Calculated properties

We ran DFT-r2SCAN on LiYTl (space group P-62m) and found that its conventional cell volume is 216.1 Å³ and its number of formula units Z is 3.
We ran r2SCAN+rVV10 on MgMnTa2Se6 (space group P-1) and found that its conventional cell volume is 1749 Å³ and its number of formula units Z is 8.
When Cd3Zn2Se2Te3 (space group R3m) is calculated with MACE-MPA-0+D3(BJ) (machine-learned potential), the conventional cell volume (hexagonal axes, 30 atoms) is 898.2 Å³.
When Ge5Si3 (space group Pmm2) is calculated with GFN1-xTB (tight binding), the conventional cell volume is 187.5 Å³ and the number of atoms in the cell is 8.
When InGa3Al2N6 (space group P3m1) is calculated with SevenNet-0 (machine-learned potential), the conventional cell volume is 144.2 Å³ and the number of formula units Z is 1.
We ran DFT-r2SCAN on Yb3AgHg2Ge3 (space group Amm2) and found that its conventional cell volume (18 atoms) is 389.9 Å³.
When Ba5Mg2Zn (space group Pbam) is calculated with DFT-r2SCAN, the conventional cell volume is 714.7 Å³ and the number of formula units Z is 2.
When ScBN2 (space group P3m1) is calculated with DFT-r2SCAN, the conventional cell volume (4 atoms) is 41.01 Å³.
When MgZrO3 (space group R3c) is calculated with DFT-PBE (remark: doubtful), the conventional cell volume (hexagonal axes, Z = 6) is 352.8 Å³.
We ran DFT-PBEsol on NbW (space group Pm-3m) and found that its conventional cell volume (Z = 1) is 32.90 Å³.
When MnFe3PdNi5 (space group Pmm2) is calculated with DFT-r2SCAN (remark: doubtful: it relaxed to a cell whose proportions differ from the given one's by over 8%), the conventional cell volume is 118.4 Å³ and the number of formula units Z is 1.
We ran DFT-r2SCAN on ZnSiAsP (space group I212121) and found that its conventional cell volume is 322.1 Å³ and its number of atoms in the cell is 16.
When AgCo3 (space group Pm-3m) is calculated with DFT-PBE, the conventional cell volume (Z = 1) is 50.44 Å³.
When ZrNb2AlC2 (space group P63/mmc) is calculated with BEEF-vdW, the conventional cell volume is 170.0 Å³ and the number of formula units Z is 2.
When NaSnHBr2 (space group P4/mmm) is calculated with PET-MAD-S 1.6 (machine-learned potential), the conventional cell volume (Z = 1) is 136.1 Å³.
When In4AlN5 (space group R3m) is calculated with r2SCAN+D3(BJ), the conventional cell volume (hexagonal axes, 30 atoms) is 432.3 Å³.
We ran DFT-r2SCAN on PtNiAl2 (space group Fm-3m) and found that its conventional cell volume is 210.2 Å³ and its number of formula units Z is 4.
When MgSc2SnO6 (space group P-6m2) is calculated with DFT-HSE06, the conventional cell volume (Z = 1) is 119.9 Å³.
When TiPdSi (space group Pnma) is calculated with r2SCAN+D3(BJ), the conventional cell volume is 173.3 Å³ and the number of atoms in the cell is 12.
When Li2GaAlO4 (space group C2/m) is calculated with DFT-PBE, the conventional cell volume is 139.7 Å³ and the number of atoms in the cell is 16.
We ran MACE-MPA-0 (machine-learned potential) on PtCu3 (space group Fmmm) and found that its conventional cell volume is 207.6 Å³ and its number of formula units Z is 4.
When InTaF6 (space group R-3m) is calculated with DFT-r2SCAN, the conventional cell volume (hexagonal axes) is 406.1 Å³ and the number of atoms in the cell is 24.
When Ga2AlP2As (space group P3m1) is calculated with GFN1-xTB (tight binding), the conventional cell volume (Z = 1) is 134.0 Å³.
When Mn9Al (space group R-3m) is calculated with DFT-r2SCAN, the conventional cell volume (hexagonal axes) is 443.4 Å³, the number of formula units Z is 3 and the volume per atom is 14.78 Å³.